First-principles data

Formula; Space group; Theory; Result
CaNiBi; Pnma, #62; DFT (r2SCAN); "cell volume 264.6 Å³; number of atoms in the cell 12; volume per atom 22.05 Å³"
ThCl4; I4_1/amd, #141; r2SCAN+rVV10; cell volume (Z = 4) 540.4 Å³
LiBr; F-43m, #216; DFT (r2SCAN); "cell volume 199.9 Å³; number of atoms in the cell 8"
AgAu4; I4/m; r2SCAN+rVV10; "cell volume 171.6 Å³; number of formula units Z 2"
NaScSeTe; R3m, #160; vdW-DF-C09; "cell volume (hexagonal axes) 302.6 Å³; number of formula units Z 3; volume per atom 25.21 Å³"
Mg2Zn2SSe3; P-42_1m, #113; SevenNet-0+D3(BJ) (machine-learned potential); "cell volume 374.6 Å³; number of atoms in the cell 16"
Nb2Mo4CuPt; Pmmm, #47; DFT (r2SCAN); "cell volume 125.1 Å³; number of formula units Z 1; volume per atom 15.64 Å³"
Pt4Pd6LiCu; I4/mmm; vdW-DF3-opt1; "cell volume (Z = 2) 343.5 Å³; volume per atom 14.31 Å³"
Ba2InO4; I4/mmm, #139; DFT (r2SCAN); cell volume (14 atoms) 236.6 Å³
SnPb3Se3Te; R3m, #160; DFT (PBEsol); "cell volume (hexagonal axes) 755.7 Å³; number of atoms in the cell 24; volume per atom 31.49 Å³"
Ta2Ga2O2BrCl7; P1, #1; rev-vdW-DF2; cell volume (14 atoms) 328.0 Å³
MgNiO2; R-3m, #166; rigid-ion Morse (force field); "cell volume (hexagonal axes) 112.3 Å³; number of atoms in the cell 12"
K3TlBr4; Pm-3m; r2SCAN+rVV10; cell volume (8 atoms) 281.8 Å³
Li2AgAs; P63/mmc; PET-OMat-S (machine-learned potential); cell volume (8 atoms) 138.3 Å³
CaFe2SiP; I4mm, #107; DFT (PBEsol); "cell volume 142.2 Å³; number of atoms in the cell 10"
Li2PaPuCl8; P-1; r2SCAN+rVV10; "cell volume 327.5 Å³; number of formula units Z 1"
Dy3GaO6; Cmc2_1, #36; DFT (r2SCAN); "cell volume 527.6 Å³; number of formula units Z 4"
MoNb2N3; P-3m1, #164; PET-OMat-S (machine-learned potential); "cell volume 128.8 Å³; number of formula units Z 2; volume per atom 10.73 Å³"
Hg5S4Te; R3m; PBEsol+D3(BJ); "cell volume (hexagonal axes) 796.6 Å³; number of formula units Z 3; volume per atom 26.55 Å³"
C4H8I4Sn; P-42_1c, #114; optPBE-vdW; "cell volume 666.3 Å³; number of atoms in the cell 34"
rocksalt RbCl; Fm-3m, #225; DFT (PBEsol); "cell volume 280.2 Å³; number of formula units Z 4"
TiPd3Al2; P-3m1; EAM (force field); cell volume (6 atoms) 98.82 Å³
Sr5CaRu3H18; I-4m2; DFT (r2SCAN); "cell volume 639.9 Å³; number of atoms in the cell 54; volume per atom 11.85 Å³"
AgBi3; Im-3m, #229; r2SCAN+rVV10; cell volume (Z = 2) 238.2 Å³
LiCdGa2; P2/m, #10; DFT (r2SCAN); cell volume (Z = 3) 212.8 Å³
Ag6AuZn5; Immm, #71; DFT (r2SCAN); "cell volume (24 atoms) 380.4 Å³; volume per atom 15.85 Å³"
V7Ru; I4/mmm, #139; PET-OMat-S (machine-learned potential); cell volume (16 atoms) 214.2 Å³
Ca2ZrSnO6; P4/mmm; DFT (PBE); cell volume (10 atoms) 137.1 Å³
NaBr3; P-1, #2; r2SCAN+SOC; "cell volume 267.3 Å³; number of atoms in the cell 8"
CuMn2O6; P-31m, #162; r2SCAN+U; "cell volume (Z = 1) 85.05 Å³; volume per atom 9.450 Å³"
Mn4HgO8; C2/m, #12; DFT (PBE); cell volume (Z = 2) 483.6 Å³
Rb2WTlF6; Fm-3m; rev-vdW-DF2; "cell volume 824.7 Å³; number of formula units Z 4"